Simulation summary

* Y2CI [P6_3/mmc, #194]: PET-OMAD, quasi-harmonic to first order (on a structure that the potential relaxed and DFT didn't) mean linear thermal expansivity at 300 K calculated with a machine-learned force field (MLFF) 14.0 10⁻⁶/K, Grüneisen parameter γ at 300 K (MLIP) 1.58, a-axis CTE at 300 K (MLIP) 11.8 10⁻⁶/K, b-axis CTE at 300 K (ML potential) 11.8 10⁻⁶/K, thermal expansion coefficient along the c axis at 300 K from a machine-learned potential 18.3 10⁻⁶/K
* Cs2RbAlF6 [Fm-3m, #225]: a learned potential, quasi-harmonic to first order, on a structure that the potential relaxed and DFT didn't mean linear thermal expansivity at 300 K calculated with a machine-learned force field (MLFF) 25.4 10⁻⁶/K, Grüneisen parameter γ at 300 K (MLIP) 1.60, thermal pressure coefficient at 300 K from a machine-learning potential 3.18 MPa/K, a-axis CTE at 300 K (MLIP) 25.4 10⁻⁶/K, b-axis CTE at 300 K (ML potential) 25.4 10⁻⁶/K, thermal expansion coefficient along the c axis at 300 K from a machine-learned potential 25.4 10⁻⁶/K
* NdOsRhB2 [Fdd2, #43]: PET-OMat, quasi-harmonic to first order (on a structure that the potential relaxed and DFT didn't) mean linear thermal expansivity at 300 K calculated with a machine-learned force field (MLFF) 5.2 10⁻⁶/K, a-axis CTE at 300 K (MLIP) -32.7 10⁻⁶/K, b-axis CTE at 300 K (ML potential) 20.8 10⁻⁶/K, thermal expansion coefficient along the c axis at 300 K from a machine-learned potential 27.4 10⁻⁶/K
* ScZrN2 [P4/mmm]: PET-OMAD, quasi-harmonic to first order (on a structure that the potential relaxed and DFT didn't) mean linear thermal expansivity at 300 K calculated with a machine-learned force field (MLFF) 5.7 10⁻⁶/K, average linear CTE (300–1000 K, MLIP) 6.8 10⁻⁶/K, a-axis CTE at 300 K (MLIP) 5.9 10⁻⁶/K, b-axis CTE at 300 K (ML potential) 5.9 10⁻⁶/K, thermal expansion coefficient along the c axis at 300 K from a machine-learned potential 5.3 10⁻⁶/K
* YbAuCd [P-62m]: PET-OMat, quasi-harmonic to first order, on a structure that the potential relaxed and DFT didn't mean linear thermal expansivity at 300 K calculated with a machine-learned force field (MLFF) 13.2 10⁻⁶/K, a-axis CTE at 300 K (MLIP) 18.2 10⁻⁶/K, b-axis CTE at 300 K (ML potential) 18.2 10⁻⁶/K, thermal expansion coefficient along the c axis at 300 K from a machine-learned potential 3.3 10⁻⁶/K
* LiPd2Si2 [I4/mmm, #139]: PET-OMAD, quasi-harmonic to first order (on a structure that the potential relaxed and DFT didn't) mean linear thermal expansivity at 300 K calculated with a machine-learned force field (MLFF) 14.6 10⁻⁶/K, a-axis CTE at 300 K (MLIP) 57.4 10⁻⁶/K, b-axis CTE at 300 K (ML potential) 57.4 10⁻⁶/K, thermal expansion coefficient along the c axis at 300 K from a machine-learned potential -71.1 10⁻⁶/K
* KCaAsO3 [P2_13, #198]: a learned potential, quasi-harmonic to first order, on a structure that the potential relaxed and DFT didn't mean linear thermal expansivity at 300 K calculated with a machine-learned force field (MLFF) 21.7 10⁻⁶/K, Grüneisen parameter γ at 300 K (MLIP) 1.40, thermal pressure coefficient at 300 K from a machine-learning potential 2.66 MPa/K, a-axis CTE at 300 K (MLIP) 21.7 10⁻⁶/K, b-axis CTE at 300 K (ML potential) 21.7 10⁻⁶/K, thermal expansion coefficient along the c axis at 300 K from a machine-learned potential 21.7 10⁻⁶/K
* LiCu4P2 [P4_2/mnm, #136]: a learned potential, quasi-harmonic to first order, on a structure that the potential relaxed and DFT didn't mean linear thermal expansivity at 300 K calculated with a machine-learned force field (MLFF) 16.2 10⁻⁶/K, Grüneisen parameter γ at 300 K (MLIP) 1.75, thermal pressure coefficient at 300 K from a machine-learning potential 4.90 MPa/K, a-axis CTE at 300 K (MLIP) 6.3 10⁻⁶/K, b-axis CTE at 300 K (ML potential) 6.3 10⁻⁶/K, thermal expansion coefficient along the c axis at 300 K from a machine-learned potential 36.1 10⁻⁶/K
* Cd3AsI3 [Pmm2, #25]: a learned potential, quasi-harmonic to first order, on a structure that the potential relaxed and DFT didn't mean linear thermal expansivity at 300 K calculated with a machine-learned force field (MLFF) 13.9 10⁻⁶/K, Grüneisen parameter γ at 300 K (MLIP) 0.75, thermal pressure coefficient at 300 K from a machine-learning potential 0.85 MPa/K, a-axis CTE at 300 K (MLIP) 7.1 10⁻⁶/K, b-axis CTE at 300 K (ML potential) 2.8 10⁻⁶/K, thermal expansion coefficient along the c axis at 300 K from a machine-learned potential 31.9 10⁻⁶/K
* RbZr2P3O12 [P2_13, #198]: a learned potential, quasi-harmonic to first order, on a structure that the potential relaxed and DFT didn't mean linear thermal expansivity at 300 K calculated with a machine-learned force field (MLFF) 0.4 10⁻⁶/K, average linear CTE (300–1000 K, MLIP) 1.5 10⁻⁶/K, Grüneisen parameter γ at 300 K (MLIP) 0.07, thermal pressure coefficient at 300 K from a machine-learning potential 0.13 MPa/K, a-axis CTE at 300 K (MLIP) 0.4 10⁻⁶/K, b-axis CTE at 300 K (ML potential) 0.4 10⁻⁶/K [experiment: RbZr2P3O12 (rhombohedral, NaZr2(PO4)3 type, R-3c): linear thermal expansion coefficient = -0.36 10⁻⁶/K (293 to 1273 K, average linear coefficient)]
* ErAlWO6 [P312, #149]: PET-OMat, quasi-harmonic to first order (on a structure that the potential relaxed and DFT didn't) mean linear thermal expansivity at 300 K calculated with a machine-learned force field (MLFF) 5.6 10⁻⁶/K, average linear CTE (300–1000 K, MLIP) 6.9 10⁻⁶/K, Grüneisen parameter γ at 300 K (MLIP) 1.00, a-axis CTE at 300 K (MLIP) 4.7 10⁻⁶/K, b-axis CTE at 300 K (ML potential) 4.7 10⁻⁶/K, thermal expansion coefficient along the c axis at 300 K from a machine-learned potential 7.3 10⁻⁶/K
* zinc molybdate [Fd-3m, #227]: a learned potential, quasi-harmonic to first order, on a structure that the potential relaxed and DFT didn't mean linear thermal expansivity at 300 K calculated with a machine-learned force field (MLFF) -1.5 10⁻⁶/K, average linear CTE (300–1000 K, MLIP) -0.6 10⁻⁶/K, Grüneisen parameter γ at 300 K (MLIP) -0.25, thermal pressure coefficient at 300 K from a machine-learning potential -0.59 MPa/K, a-axis CTE at 300 K (MLIP) -1.5 10⁻⁶/K, b-axis CTE at 300 K (ML potential) -1.5 10⁻⁶/K
* LaRhSi2B [I4mm]: PET-OMat, quasi-harmonic to first order, on a structure that the potential relaxed and DFT didn't mean linear thermal expansivity at 300 K calculated with a machine-learned force field (MLFF) 14.3 10⁻⁶/K, Grüneisen parameter γ at 300 K (MLIP) 2.19, thermal pressure coefficient at 300 K from a machine-learning potential 5.07 MPa/K, a-axis CTE at 300 K (MLIP) 20.8 10⁻⁶/K, b-axis CTE at 300 K (ML potential) 20.8 10⁻⁶/K, thermal expansion coefficient along the c axis at 300 K from a machine-learned potential 1.2 10⁻⁶/K
* Ba4MgRh6Sb6 [Im-3m]: a learned potential, quasi-harmonic to first order, on a structure that the potential relaxed and DFT didn't mean linear thermal expansivity at 300 K calculated with a machine-learned force field (MLFF) 12.3 10⁻⁶/K, average linear CTE (300–1000 K, MLIP) 12.6 10⁻⁶/K, Grüneisen parameter γ at 300 K (MLIP) 1.62, thermal pressure coefficient at 300 K from a machine-learning potential 2.73 MPa/K, a-axis CTE at 300 K (MLIP) 12.3 10⁻⁶/K, b-axis CTE at 300 K (ML potential) 12.3 10⁻⁶/K
* Nb5Ga4 [P6_3/mcm, #193]: a learned potential, quasi-harmonic to first order, on a structure that the potential relaxed and DFT didn't mean linear thermal expansivity at 300 K calculated with a machine-learned force field (MLFF) 7.6 10⁻⁶/K, average linear CTE (300–1000 K, MLIP) 7.9 10⁻⁶/K, Grüneisen parameter γ at 300 K (MLIP) 1.62, thermal pressure coefficient at 300 K from a machine-learning potential 3.80 MPa/K, a-axis CTE at 300 K (MLIP) 7.6 10⁻⁶/K, b-axis CTE at 300 K (ML potential) 7.6 10⁻⁶/K
* PrMgAu2 [P6_3/mmc, #194]: a learned potential, quasi-harmonic to first order, on a structure that the potential relaxed and DFT didn't mean linear thermal expansivity at 300 K calculated with a machine-learned force field (MLFF) 13.7 10⁻⁶/K, average linear CTE (300–1000 K, MLIP) 14.0 10⁻⁶/K, Grüneisen parameter γ at 300 K (MLIP) 2.00, thermal pressure coefficient at 300 K from a machine-learning potential 3.66 MPa/K, a-axis CTE at 300 K (MLIP) 15.1 10⁻⁶/K, b-axis CTE at 300 K (ML potential) 15.1 10⁻⁶/K
* marcasite-type RuP2 [Pnnm]: PET-OMAD, quasi-harmonic to first order (on a structure that the potential relaxed and DFT didn't) mean linear thermal expansivity at 300 K calculated with a machine-learned force field (MLFF) 5.2 10⁻⁶/K, average linear CTE (300–1000 K, MLIP) 6.0 10⁻⁶/K, Grüneisen parameter γ at 300 K (MLIP) 1.13, a-axis CTE at 300 K (MLIP) 8.4 10⁻⁶/K, b-axis CTE at 300 K (ML potential) 5.3 10⁻⁶/K, thermal expansion coefficient along the c axis at 300 K from a machine-learned potential 2.0 10⁻⁶/K
* CuZn3 [Pnma, #62]: a learned potential, quasi-harmonic to first order, on a structure that the potential relaxed and DFT didn't mean linear thermal expansivity at 300 K calculated with a machine-learned force field (MLFF) 21.4 10⁻⁶/K, Grüneisen parameter γ at 300 K (MLIP) 2.12, thermal pressure coefficient at 300 K from a machine-learning potential 6.19 MPa/K, a-axis CTE at 300 K (MLIP) 23.7 10⁻⁶/K, b-axis CTE at 300 K (ML potential) 18.3 10⁻⁶/K, thermal expansion coefficient along the c axis at 300 K from a machine-learned potential 22.2 10⁻⁶/K
* Sr3HfBi5 [P6_3/mcm, #193]: a learned potential, quasi-harmonic to first order, on a structure that the potential relaxed and DFT didn't mean linear thermal expansivity at 300 K calculated with a machine-learned force field (MLFF) 20.1 10⁻⁶/K, Grüneisen parameter γ at 300 K (MLIP) 1.85, thermal pressure coefficient at 300 K from a machine-learning potential 2.40 MPa/K, a-axis CTE at 300 K (MLIP) 19.4 10⁻⁶/K, b-axis CTE at 300 K (ML potential) 19.4 10⁻⁶/K, thermal expansion coefficient along the c axis at 300 K from a machine-learned potential 21.5 10⁻⁶/K
* Zr5BSb3 [P63/mcm]: a learned potential, quasi-harmonic to first order, on a structure that the potential relaxed and DFT didn't mean linear thermal expansivity at 300 K calculated with a machine-learned force field (MLFF) 8.3 10⁻⁶/K, average linear CTE (300–1000 K, MLIP) 8.7 10⁻⁶/K, Grüneisen parameter γ at 300 K (MLIP) 1.70, thermal pressure coefficient at 300 K from a machine-learning potential 3.28 MPa/K, a-axis CTE at 300 K (MLIP) 7.0 10⁻⁶/K, b-axis CTE at 300 K (ML potential) 7.0 10⁻⁶/K
* BiPd2O4 [I4_1/a, #88]: a learned potential, quasi-harmonic to first order, on a structure that the potential relaxed and DFT didn't mean linear thermal expansivity at 300 K calculated with a machine-learned force field (MLFF) 8.4 10⁻⁶/K, average linear CTE (300–1000 K, MLIP) 9.4 10⁻⁶/K, Grüneisen parameter γ at 300 K (MLIP) 1.45, thermal pressure coefficient at 300 K from a machine-learning potential 3.93 MPa/K, a-axis CTE at 300 K (MLIP) 8.2 10⁻⁶/K, b-axis CTE at 300 K (ML potential) 8.2 10⁻⁶/K
* NaPd7H2 [Fm-3m, #225]: PET-OMAD, quasi-harmonic to first order, on a structure that the potential relaxed and DFT didn't mean linear thermal expansivity at 300 K calculated with a machine-learned force field (MLFF) 17.8 10⁻⁶/K, Grüneisen parameter γ at 300 K (MLIP) 2.69, thermal pressure coefficient at 300 K from a machine-learning potential 7.93 MPa/K, a-axis CTE at 300 K (MLIP) 17.8 10⁻⁶/K, b-axis CTE at 300 K (ML potential) 17.8 10⁻⁶/K, thermal expansion coefficient along the c axis at 300 K from a machine-learned potential 17.8 10⁻⁶/K
* YCoB4 [Pbam, #55]: a learned potential, quasi-harmonic to first order, on a structure that the potential relaxed and DFT didn't mean linear thermal expansivity at 300 K calculated with a machine-learned force field (MLFF) 6.6 10⁻⁶/K, average linear CTE (300–1000 K, MLIP) 8.5 10⁻⁶/K, Grüneisen parameter γ at 300 K (MLIP) 1.41, thermal pressure coefficient at 300 K from a machine-learning potential 4.03 MPa/K, a-axis CTE at 300 K (MLIP) 4.7 10⁻⁶/K, b-axis CTE at 300 K (ML potential) 4.8 10⁻⁶/K
* La2MgRu [Fm-3m, #225]: a learned potential, quasi-harmonic to first order, on a structure that the potential relaxed and DFT didn't mean linear thermal expansivity at 300 K calculated with a machine-learned force field (MLFF) 9.4 10⁻⁶/K, average linear CTE (300–1000 K, MLIP) 9.6 10⁻⁶/K, Grüneisen parameter γ at 300 K (MLIP) 1.13, thermal pressure coefficient at 300 K from a machine-learning potential 1.78 MPa/K, a-axis CTE at 300 K (MLIP) 9.4 10⁻⁶/K, b-axis CTE at 300 K (ML potential) 9.4 10⁻⁶/K